First-principles data

At the r2SCAN level, M-fergusonite LuNbO₄ shows a volume of the unit cell of 286.1 Å³ and a number of atoms in the cell of 24. At the r2SCAN level, Nb₃Tl (space group Pm3̄n) shows a volume of the unit cell (Z = 2) of 150.9 Å³. According to r²SCAN+rVV10, Fr₂LiPmI₆ (space group Fm3̄m) has a conventional cell volume of 1732 Å³, a number of formula units Z of 4 and a volume per atom of 43.29 Å³. According to r2SCAN, NiAg2Zn (space group P4/mmm) has a cell volume of 58.12 Å³ and a number of formula units Z of 1. According to N12, CuZn₅ (space group R32) has a unit cell volume (hexagonal axes) of 244.7 Å³, a number of formula units Z of 3 and a volume per atom of 13.59 Å³. According to r2SCAN, PtZn3 (space group I4/mmm) has a unit-cell volume of 111.4 Å³ and a number of formula units Z of 2. At the LDA level, VMoIrAu (space group Pmmm) shows a volume of the conventional unit cell of 57.29 Å³ and a number of formula units Z of 1. According to r2SCAN, PbZnSiSe4 (space group I-4) has a unit cell volume (14 atoms) of 406.7 Å³. At the r²SCAN+rVV10 level, TiRu₂O₇ (space group P2₁/c) shows a cell volume V (Z = 8) of 834.4 Å³. At the revPBE+D3(BJ) level, InAlO₃ (space group R32) shows a conventional cell volume (hexagonal axes, Z = 6) of 321.6 Å³. According to GFN1-xTB (tight binding), C₂GeSi₅ (space group Cmm2) has a unit cell volume of 263.7 Å³, a number of formula units Z of 2 and a volume per atom of 16.48 Å³. According to r2SCAN, SrPd₂Pt₂Ag (space group Imm2) has a conventional cell volume (Z = 2) of 221.5 Å³.